Simulation summary

We ran r2SCAN with HSE06 band edges on the point defect $\mathrm{F_{O}}$ in Zr$_{3}$SiO$_{8}$ in I$\bar{4}$2m (8i site at (0.19, 0.19, 0.16)) (remark: further charges may be stable) and found that its number of unpaired electrons in the +1 charge state is 0.00 and its number of unpaired electrons in the 0 charge state is 1.

When Sb on Te's site in In6TeO12 in R-3 is calculated with r2SCAN with HSE06 band edges, the number of unpaired electrons in the +1 charge state is 0.00, the number of unpaired electrons in the 0 charge state is 1 and the number of unpaired electrons in the -1 charge state is 0.00.

When the point defect $\mathrm{As_{Se}}$ in Ba$_{2}$P$_{2}$Se$_{6}$ in P2$_{1}$/c (on the 4e position, fractional coordinates 0.33, 0.52, 0.26) is calculated with r2SCAN+rVV10 with HSE06 band edges, the number of unpaired electrons in the +2 charge state is 1, the number of unpaired electrons in the +1 charge state is 0.00, the number of unpaired electrons in the 0 charge state is 1 and the number of unpaired electrons in the -1 charge state is 0.00.

We ran r2SCAN with HSE06 band edges on N on O's site in CsNaTiO3 in Cmcm (site 8e at 0.29 0 0) and found that its number of unpaired electrons in the +2 charge state is 1, its number of unpaired electrons in the +1 charge state is 0.00, its number of unpaired electrons in the 0 charge state is 1 and its number of unpaired electrons in the -1 charge state is 0.00.

When the point defect $\mathrm{K_{Ba}}$ in Ba$_{2}$CaTeO$_{6}$ in Fm$\bar{3}$m is calculated with r2SCAN with HSE06 band edges (remark: further charges may be stable), the number of unpaired electrons in the 0 charge state is 1 and the number of unpaired electrons in the -1 charge state is 0.00.

When the point defect $\mathrm{Mn_{Zn}}$ in Ca$_{2}$ZnN$_{2}$ (calcium zinc nitride) in I4/mmm is calculated with r2SCAN with HSE06 band edges (remark: further charges may be stable), the number of unpaired electrons in the +1 charge state is 2 and the number of unpaired electrons in the 0 charge state is 1.

We ran r2SCAN with HSE06 band edges on the point defect $\mathrm{N_{O}}$ in RbYO$_{2}$ (rubidium yttrium oxide) in R$\bar{3}$m and found that its number of unpaired electrons in the +2 charge state is 1, its number of unpaired electrons in the +1 charge state is 2, its number of unpaired electrons in the 0 charge state is 1 and its number of unpaired electrons in the -1 charge state is 0.00.

We ran r2SCAN with HSE06 band edges on the point defect $\mathrm{Si_{Sb}}$ in double perovskite Ba$_{2}$DySbO$_{6}$ (remark: further charges may be stable) and found that its number of unpaired electrons in the 0 charge state is 1 and its number of unpaired electrons in the -1 charge state is 0.00.

We ran r2SCAN with HSE06 band edges on the point defect $\mathrm{Ca_{La}}$ in La$_{2}$MgNiO$_{6}$ (lanthanum magnesium nickel oxide) in R$\bar{3}$ and found that its number of unpaired electrons in the +1 charge state is 0.00, its number of unpaired electrons in the 0 charge state is 1 and its number of unpaired electrons in the -1 charge state is 0.00.

When antisite vanadium on the Bi sublattice in tetragonal scheelite BiVO$_{4}$ is calculated with r2SCAN with HSE06 band edges, the number of unpaired electrons in the +2 charge state is 0.00, the number of unpaired electrons in the +1 charge state is 1, the number of unpaired electrons in the 0 charge state is 2 and the number of unpaired electrons in the -1 charge state is 3.

We ran r2SCAN with HSE06 band edges on N on Se's site in AgZn2AlSe4 in I-42m (remark: further charges may be stable) and found that its number of unpaired electrons in the 0 charge state is 1 and its number of unpaired electrons in the -1 charge state is 0.00.

We ran r2SCAN with HSE06 band edges on the point defect $\mathrm{Sb_{Si}}$ in MnAlSi (manganese aluminum silicide) in I4mm (remark: further charges may be stable) and found that its number of unpaired electrons in the +1 charge state is 0.00 and its number of unpaired electrons in the 0 charge state is 1.

When the point defect $\mathrm{N_{O}}$ in ZnGa$_{2}$O$_{4}$ (zinc gallium oxide) in Imma (8i site at (0.24, 0.25, 1.0)) is calculated with r2SCAN with HSE06 band edges, the number of unpaired electrons in the 0 charge state is 1 and the number of unpaired electrons in the -1 charge state is 0.00.

We ran r2SCAN+rVV10 with HSE06 band edges on the point defect $\mathrm{S_{Se}}$ in BaSe$_{2}$ (barium selenide) in C2/c (remark: further charges may be stable) and found that its number of unpaired electrons in the +1 charge state is 1 and its number of unpaired electrons in the 0 charge state is 0.00.

We ran r2SCAN with HSE06 band edges on P on Al's site in Ga7AlP8 in F-43m and found that its number of unpaired electrons in the +2 charge state is 0.00, its number of unpaired electrons in the +1 charge state is 1, its number of unpaired electrons in the 0 charge state is 0.00 and its number of unpaired electrons in the -1 charge state is 1.

We ran r2SCAN with HSE06 band edges on F vacancy in Ca4Si2O7F2 in P21/c (site 4e at 0.43 0.51 0.6) (remark: further charges may be stable) and found that its number of unpaired electrons in the +1 charge state is 0.00, its number of unpaired electrons in the 0 charge state is 1 and its number of unpaired electrons in the -1 charge state is 0.00.

We ran r2SCAN with HSE06 band edges on the point defect $\mathrm{C_{N}}$ in Cu$_{3}$N (copper nitride) in Pm$\bar{3}$m and found that its number of unpaired electrons in the 0 charge state is 1 and its number of unpaired electrons in the -1 charge state is 0.00.

When the point defect $\mathrm{C_{O}}$ in KNa$_{2}$P$_{3}$O$_{9}$ in P$\bar{1}$ (2i site at (0.15, 0.87, 0.35)) is calculated with r2SCAN with HSE06 band edges, the number of unpaired electrons in the +2 charge state is 0.00, the number of unpaired electrons in the +1 charge state is 1, the number of unpaired electrons in the 0 charge state is 0.00, the number of unpaired electrons in the -1 charge state is 1 and the number of unpaired electrons in the -2 charge state is 0.00.

When the point defect $\mathrm{H_{i}}$ in Sr$_{2}$V$_{2}$O$_{7}$ (strontium vanadium oxide) in C2/m is calculated with r2SCAN with HSE06 band edges, the number of unpaired electrons in the +1 charge state is 0.00, the number of unpaired electrons in the 0 charge state is 1 and the number of unpaired electrons in the -1 charge state is 0.00.

We ran r2SCAN with HSE06 band edges on the point defect $\mathrm{Be_{i}}$ in CdBeSe$_{2}$ (cadmium beryllium selenide) in Pna2$_{1}$ (remark: further charges may be stable) and found that its number of unpaired electrons in the +2 charge state is 0.00, its number of unpaired electrons in the +1 charge state is 1 and its number of unpaired electrons in the -1 charge state is 1.

When the point defect $\mathrm{V_{Br}}$ in C$_{21}$H$_{14}$BrClN$_{2}$ in P$\bar{1}$ is calculated with r2SCAN+rVV10 with HSE06 band edges (remark: further charges may be stable), the number of unpaired electrons in the 0 charge state is 1 and the number of unpaired electrons in the -1 charge state is 0.00.

We ran r2SCAN with HSE06 band edges on the point defect $\mathrm{V_{Mg}}$ in MgP$_{2}$O$_{6}$ in C2/c (direct coordinates 0.25 0.25 0, Wyckoff symbol 4c) (remark: further charges may be stable) and found that its number of unpaired electrons in the -1 charge state is 1 and its number of unpaired electrons in the -2 charge state is 0.00.

We ran r2SCAN with HSE06 band edges on Ba vacancy in KBaYSi2O7 in P21/c (remark: further charges may be stable) and found that its number of unpaired electrons in the +1 charge state is 1, its number of unpaired electrons in the -1 charge state is 1 and its number of unpaired electrons in the -2 charge state is 0.00.